Simulation summary

tungsten diarsenide (WAs2) in Cmc2₁ by r2SCAN meta-GGA → energy above hull 68 meV/atom, cohesive energy 4.58 eV/atom, states at Fermi level 0.18 per eV per atom, unenhanced Sommerfeld coefficient 1.26 mJ/(mol K²), density 10.8 g/cm³, formation energy with spin-orbit coupling 0.008 eV/atom